Calculated properties

Zr2Si in I4/mcm by MACE-MPA-0 (machine-learned potential) → conventional cell volume 232.1 Å³, number of formula units Z 4, volume per atom 19.35 Å³
Ge7C in P-43m by GFN1-xTB (tight binding) → unit cell volume 170.1 Å³, number of formula units Z 1, volume per atom 21.26 Å³
Li3Al2 in R-3m by HSE → unit-cell volume (hexagonal axes) 241.3 Å³, number of formula units Z 3, volume per atom 16.09 Å³
Cs2Pb2Cl3Br3 in P-4m2 by PET-OMAD-S (machine-learned potential) → unit-cell volume 380.2 Å³, number of formula units Z 1
Ti2WAl in Fm-3m by EAM (force field) → unit-cell volume (16 atoms) 280.9 Å³
AgInPBr in I2_12_12_1 by LDA → unit cell volume (16 atoms) 427.4 Å³, volume per atom 26.71 Å³
TiZrSe3Te in P3m1 by LDA → unit cell volume 134.4 Å³, number of formula units Z 1
NaGaSiO4 in I-4 by GGA-PBEsol → unit-cell volume (Z = 2) 190.3 Å³
YCuSe2 in P2/m by vdW-DF3-opt2 → cell volume V (8 atoms) 180.8 Å³
ZnTe in R3m by HSE → unit cell volume (hexagonal axes, 18 atoms) 522.5 Å³
Ag3ZrCl8 in C222 by r2SCAN+rVV10 → volume of the unit cell 596.6 Å³, number of atoms in the cell 24
HoHCl2 in P6_3/mmc by r2SCAN+rVV10 → conventional cell volume (8 atoms) 152.6 Å³